DFT results

a-Si0.84Zr0.16O0.301N1.133
functional: r²SCAN+rVV10
remark: a learned potential made the glass; this method failed its lab check; its conductivities tend to be low
Allen-Feldman thermal conductivity at 300 K: 1.08 W/(m K)
thermal diffusivity at 300 K: 0.528 mm²/s

TeSe5 (20-1) surface (#5), a half layer of Se termination above Se and Se, from the bulk band edges
functional: HSE06
surface ionization energy: 5.40 eV

Ti4MoCo3 (#123)
functional: PET-OMat-S (machine-learned potential)
shear modulus (Hill average): 52.44 GPa
Young's modulus (Hill average): 141.9 GPa
elastic constant C11: 235.4 GPa
elastic constant C12: 154.0 GPa
elastic constant C13: 107.4 GPa
elastic constant C33: 243.7 GPa

Nb3O5F4 (#1)
functional: r²SCAN+rVV10
bulk modulus: 115 GPa